Calculations on KCdBO3 (P63/mmc) with r²SCAN yield an electron effective mass in the ab plane of 0.50 m0 and an electron mass parallel to the c-axis of 0.44 m0.
With r2SCAN+rVV10, we obtain for Tb2TeSe2 (Immm) an electron effective mass along [100] of 0.19 m0, an electron mass parallel to the c-axis of 0.57 m0 and a m_e*[010] of 1.3 m0.
Calculations on C20H42S2 (P-1) with r2SCAN+rVV10 yield an effective electron mass at 15° to the a direction of 1.1 m0 and an electron effective mass at 15° from the normal to the ac plane of 2.4 m0.
With r2SCAN+rVV10, we obtain for Ca2MgO2Br2 (I4/mmm) an electron effective mass in the ab plane of 1.1 m0 and an electron mass parallel to the c-axis of 0.52 m0.
Calculations on CsKCrO4 (P21/m) with r²SCAN yield a m_e*[010] of 8.4 m0, an effective electron mass at 6° to the a direction of 11 m0 and an electron effective mass at 6° from c* of 29 m0.
With r2SCAN+U, we obtain for Li2Cr(AsO4)(CO3) (P21/m) a m_e*[010] of 0.41 m0, a m_e* (14° from [101]) of 8.9 m0 and a m_e* (15° from [10−1]) of 16 m0.
Calculations on Cu3V2O9(O2) (C2/m) with r²SCAN yield a m_e*[010] of 0.99 m0 and an electron effective mass along [100] of 3.3 m0.
Calculations on ZnScInSe3 (Cmcm) with r2SCAN+rVV10 yield an electron effective mass along [100] of 0.60 m0, a m_e*[010] of 1.0 m0 and an electron mass parallel to the c-axis of 3.7 m0.